[DFT-r2SCAN] cubic U₃HgTl₄O₁₂ (Im3̄m): thallium 6s occupation number per atom = 1.8, centre of gravity of the occupied Tl 6s states with respect to the top of the valence band = -2.69 eV, thallium 6p occupation number per atom = 0.5, centre of gravity of the occupied Tl 6p states with respect to the top of the valence band = -2.95 eV, mercury 5d occupation number per atom = 9.9, centre of gravity of the occupied Hg 5d states with respect to the top of the valence band = -5.25 eV